Calculated properties

According to r2SCAN meta-GGA, YMg3Au2 (Pmc21) has a ΔH_f of -0.62 eV/atom.
According to r2SCAN with HSE06's shift, a-In–As–Se (5 at.% In, 32 at.% As and 63 at.% Se) (remark: a learned potential made the glass; this method failed a lab check: Tauc gap, between like materials) has a calculated Tauc gap of 1.520 eV.
At the r2SCAN meta-GGA level, the 237Np Mössbauer spectrum of Ac2NpO5 (C2/c) shows a Np Mössbauer isomer shift with respect to NpAl2 of -7 mm/s.
According to r2SCAN meta-GGA, a S–C defect pair (S_C–C_i) in cubic diamond (carbon) (remark: the host may rearrange around S_C–C_i(0)) has an association energy ((S_C-C_i)[0] formed from S_C[0] + C_i[0], positive = bound) of 5.75 eV.
At the r2SCAN+rVV10 level, Cs4CuGaTe4 (P-42m) shows a ΔH_f of -0.94 eV/atom.
According to r2SCAN meta-GGA, Sr2Zn3Al4Sn (P-4m2) has a cell volume per atom of 21.6 Å³ per atom.
At the r2SCAN meta-GGA level, a neutral La vacancy in La3Mg2Au3Tl (Amm2) (site 2a at 0 0 0, La-rich) shows an energy of formation with atoms fixed at their unrelaxed positions of 2.97 eV.
According to r2SCAN meta-GGA, HgP2 (Pna21) has a calculated bandgap energy of 1.47 eV.
According to DFT (PBEsol), SnGe12Si3 (P3m1) has a cell volume per atom of 22.9 Å³ per atom.
According to HSE06 hybrid DFT, H in an interstitial position (H_i) in Li4Ta3NbO12 (R3) has a (+1/0) thermodynamic transition level above the valence band edge of 4.33 eV, a (+1/0) thermodynamic transition level below the conduction band edge of 0.86 eV, a (0/−1) thermodynamic transition level above the valence band edge of 4.74 eV and a (0/−1) thermodynamic transition level below the conduction band edge of 0.45 eV.
According to HSEsol, Ca3GaO (Pm-3m) has a calculated bandgap energy of 0.00 eV.
According to r2SCAN+rVV10, Tl3CeSe3 (P21/m) has a thallium 6s occupation number per atom of 1.8, an occupied Tl 6s band centre relative to the VBM of -5.61 eV, a thallium 6p occupation number per atom of 1.0, a cerium 5d occupation number per atom of 1.8, a cerium 4f occupation number per atom of 1.2 and an occupied Ce 4f band centre relative to the VBM of -0.25 eV.
According to r2SCAN meta-GGA, Ca2ScSbO6 (P21/m) has a B_0 of 159 GPa.
According to r2SCAN+U, SrCaCoO4 (P-1) has a ΔE_hull of 92 meV/atom and a ρ of 4.04 g cm⁻³.
At the r2SCAN meta-GGA level, MgCr3VS8 (R3m) shows a cell volume per atom of 18.8 Å³ per atom.
At the r2SCAN meta-GGA level, a dilute Ga solute in CoFe2Se4 (C2/m) (remark: it replaces Fe; with a chemical potential of -0.56 eV for the replaced atom) shows an enthalpy of dissolution of the solute from its elemental form of -0.51 eV.